Compound & Symmetry & Method & Result \\
\hline
trinickel silicide (Ni$_3$Si) & I4/mmm, no. 139 & r²SCAN & zz component of the Si electric-field-gradient tensor in its principal axis system -0.24 ×10²¹ V/m²; EFG asymmetry parameter η at the Si site 0.00 \\
LaFeTeO6 & P-31c & r2SCAN+U & zz component of the La electric-field-gradient tensor in its principal axis system -8.75 ×10²¹ V/m²; EFG asymmetry parameter η at the La site 0.00; magnitude of e²qQ/h at the La site 43.6 MHz; highest ν$_{NQR}$(La) 9.33 MHz; zz component of the Fe electric-field-gradient tensor in its principal axis system 2.25 ×10²¹ V/m²; EFG asymmetry parameter η at the Fe site 0.01 \\
La2NI2F & Ibam & r2SCAN+rVV10 & zz component of the La electric-field-gradient tensor in its principal axis system 13.7 ×10²¹ V/m²; EFG asymmetry parameter η at the La site 0.09; magnitude of e²qQ/h at the La site 68.2 MHz; highest ν$_{NQR}$(La) 14.6 MHz; zz component of the N electric-field-gradient tensor in its principal axis system 0.79 ×10²¹ V/m²; EFG asymmetry parameter η at the N site 0.72 \\
Sr2AgAu3Sn4 & P-4m2 & r²SCAN & zz component of the Sr electric-field-gradient tensor in its principal axis system 2.12 ×10²¹ V/m²; EFG asymmetry parameter η at the Sr site 0.01; magnitude of e²qQ/h at the Sr site 15.6 MHz; highest ν$_{NQR}$(Sr) 2.61 MHz; zz component of the Ag electric-field-gradient tensor in its principal axis system -2.32 ×10²¹ V/m²; EFG asymmetry parameter η at the Ag site 0.00 \\